SbF5 (space group P63/mmc) / PET-MAD-S 1.6+D3(BJ) (machine-learned potential) / volume of the conventional unit cell (Z = 2) 191.7 Å³
rock-salt zinc monoxide / TPSS / cell volume 79.22 Å³ / number of formula units Z 4
HB4O5F3 (space group P1) / r2SCAN / volume of the conventional unit cell 118.2 Å³ / number of formula units Z 1 / volume per atom 9.090 Å³
hexagonal close-packed elemental magnesium / MEAM (force field) / unit cell volume 46.35 Å³ / number of atoms in the cell 2
TiPtCu$_4$ (space group F$\bar{4}$3m) / EAM (force field) / unit-cell volume (Z = 4) 306.1 Å³
InGa4As3Sb2 (space group Imm2) / r2SCAN / volume of the unit cell 525.7 Å³ / number of formula units Z 2
Bi2Sn2Se5 (space group P-3m1) / vdW-DF-cx / cell volume (9 atoms) 248.3 Å³
Ag$_2$Zn$_3$Ga$_3$ (space group R32) / LDA / unit cell volume (hexagonal axes) 364.0 Å³ / number of formula units Z 3 / volume per atom 15.17 Å³
Hf$_3$ZrN$_2$ (space group Amm2) / TPSS / cell volume V 186.5 Å³ / number of formula units Z 2 / volume per atom 15.54 Å³
Au$_6$Al (space group R$\bar{3}$) / SevenNet-l3i5 (machine-learned potential) / conventional cell volume (hexagonal axes) 376.4 Å³ / number of formula units Z 3
Nb$_2$PdS$_6$ (space group C2/m) / HSE06+D3(BJ) / unit cell volume 324.1 Å³ / number of atoms in the cell 18
rhodium orthovanadate (space group P2$_1$) / r2SCAN / cell volume V (Z = 2) 121.4 Å³